Calculated properties

| formula | space group | case | functional | remark | result |
|---|---|---|---|---|---|
| monoclinic indium gallium zinc oxide InGaZnO4 | P2/m, monoclinic | Zn-site Mg neighboring a Zn vacancy (Mg_Zn–V_Zn), ordered alloy | HSE | - | binding energy E_b (Mg_Zn[0] + V_Zn[2−] ⇌ (Mg_Zn–V_Zn)[2−], > 0 is attractive) 0.05 eV |
| quartz (SiO2) | P3221, trigonal | Si-site B neighboring Si-site Hf (B_Si–Hf_Si) | HSE | - | binding energy E_b (E_F = E_v + E_g/2, > 0 is attractive) 0.27 eV; binding energy E_b (n-type limit, E_F = E_c, > 0 is attractive) 0.27 eV; binding energy E_b (neutral defects, > 0 is attractive) 0.44 eV |
| alpha-Al2O3 | R-3c, rhombohedral | O-site C neighboring Al-site Zr (C_O–Zr_Al) | r²SCAN | C_O–Zr_Al(+4) may not be converged; the host may rearrange around C_O–Zr_Al(+4) | binding energy E_b (C_O[3+] + Zr_Al[+] ⇌ (C_O–Zr_Al)[4+], > 0 is attractive) -0.97 eV |
| ferroelectric orthorhombic HfO2 | - | Hf-site Sr neighboring interstitial H (Sr_Hf–H_i) | PBE0 | - | binding energy E_b (Sr_Hf[2−] + H_i[+] ⇌ (Sr_Hf–H_i)[−], > 0 is attractive) 0.52 eV; binding energy E_b (Sr_Hf[2−] + H_i[−] ⇌ (Sr_Hf–H_i)[3−], > 0 is attractive) 0.36 eV |
| 4H-SiC | P63mc, hexagonal | Si-site Be neighboring C-site N (Be_Si–N_C) | HSE | - | binding energy E_b (Be_Si[−] + N_C[+] ⇌ (Be_Si–N_C)[0], > 0 is attractive) 1.17 eV; binding energy E_b (Be_Si[2−] + N_C[+] ⇌ (Be_Si–N_C)[−], > 0 is attractive) 1.81 eV |
| gallium phosphide GaP | - | P-site Te neighboring interstitial H (Te_P–H_i) | HSE | - | binding energy E_b (Te_P[+] + H_i[−] ⇌ (Te_P–H_i)[0], > 0 is attractive) 0.90 eV |
| hexagonal La2O3 | P-3m1 | F on O's site next to Sr on La's site | r²SCAN | - | binding energy E_b (F_O[+] + Sr_La[−] ⇌ (F_O–Sr_La)[0], > 0 is attractive) 0.22 eV |
| monoclinic ZrO2 | P21/c | Cl on O's site next to interstitial O | HSE | Cl_O–O_i(0) has rearranged away from the named sites | binding energy E_b (neutral defects, > 0 is attractive) 2.63 eV |
| β-Ga2O3 | C2/m | Be on Ga's site next to Sn on Ga's site | HSE | - | binding energy E_b (Fermi level at the host's own trapped hole's level, > 0 is attractive) -0.18 eV; binding energy E_b (E_F = E_v + E_g/2, > 0 is attractive) 0.51 eV; binding energy E_b (n-type limit, E_F = E_c, > 0 is attractive) 0.51 eV; binding energy E_b (neutral defects, > 0 is attractive) 3.50 eV |
| zinc-blende InP | F-43m | C on P's site next to a vacancy of In | HSE | C_P–v_In(0) can rearrange into a lower defect; C_P–v_In can rearrange into a lower defect; v_In(0) can rearrange into a lower defect; the host may rearrange around v_In(0); v_In can rearrange into a lower defect | binding energy E_b (neutral defects, > 0 is attractive) 1.88 eV |
| wurtzite AlN | P63mc | B on Al's site next to Be on Al's site | r²SCAN | - | binding energy E_b (B_Al[0] + Be_Al[0] ⇌ (B_Al–Be_Al)[0], > 0 is attractive) 0.46 eV; binding energy E_b (B_Al[0] + Be_Al[−] ⇌ (B_Al–Be_Al)[−], > 0 is attractive) 0.00 eV |
| beta-Si3N4 | P63/m | C on Si's site next to Mg on Si's site | HSE | the host may rearrange around C_Si–Mg_Si(+1) | binding energy E_b (C_Si[+] + Mg_Si[0] ⇌ (C_Si–Mg_Si)[+], > 0 is attractive) 2.88 eV |